[r²SCAN] YVFe2 (P4/mmm): worst-axis resistivity scaling figure of merit ρ0 × λ = 15.3 ×10⁻¹⁶ Ω m², transport spin polarization = 20 %
[r²SCAN] LaPtGa (Pnma): worst-axis resistivity scaling figure of merit ρ0 × λ = 27.2 ×10⁻¹⁶ Ω m²
[r2SCAN+rVV10] SrPdPtBi2 (P2_1/m): worst-axis resistivity scaling figure of merit ρ0 × λ = 45.7 ×10⁻¹⁶ Ω m²
[r²SCAN] ordered ScSe0.8S0.2 (Immm): worst-axis resistivity scaling figure of merit ρ0 × λ = 12.4 ×10⁻¹⁶ Ω m²
[r²SCAN] Ti4Sn2CN (P-3m1): worst-axis resistivity scaling figure of merit ρ0 × λ = 47.4 ×10⁻¹⁶ Ω m²
[r²SCAN] Rh5Ga4Sn (P4/mmm): worst-axis resistivity scaling figure of merit ρ0 × λ = 17.6 ×10⁻¹⁶ Ω m²
[r²SCAN] La3Mg2Ag (P4/mmm): worst-axis resistivity scaling figure of merit ρ0 × λ = 28.0 ×10⁻¹⁶ Ω m², transport spin polarization = -4 %
[r²SCAN] MoNi4Ru (Cmcm): worst-axis resistivity scaling figure of merit ρ0 × λ = 18.8 ×10⁻¹⁶ Ω m², transport spin polarization = -7 %
[r²SCAN] CaPdSn (P-62m): worst-axis resistivity scaling figure of merit ρ0 × λ = 21.7 ×10⁻¹⁶ Ω m²
[r²SCAN] Pd2VSe4 (C2/m): worst-axis resistivity scaling figure of merit ρ0 × λ = 45.1 ×10⁻¹⁶ Ω m²
[r²SCAN] Hf2ZrPt (P4/mmm): worst-axis resistivity scaling figure of merit ρ0 × λ = 16.4 ×10⁻¹⁶ Ω m²
[r²SCAN] EuZn5 (P6/mmm): worst-axis resistivity scaling figure of merit ρ0 × λ = 16.3 ×10⁻¹⁶ Ω m²
[r²SCAN] Ti3MoIr (Cmcm): worst-axis resistivity scaling figure of merit ρ0 × λ = 48.8 ×10⁻¹⁶ Ω m²
[r²SCAN] Au8In2Ga (Immm): worst-axis resistivity scaling figure of merit ρ0 × λ = 16.6 ×10⁻¹⁶ Ω m²
[r²SCAN] La4Pd5Pt2 (P2/m): worst-axis resistivity scaling figure of merit ρ0 × λ = 28.3 ×10⁻¹⁶ Ω m²
[r²SCAN] ordered SrAu2Sn0.5Ge1.5 (P-4m2): worst-axis resistivity scaling figure of merit ρ0 × λ = 22.1 ×10⁻¹⁶ Ω m²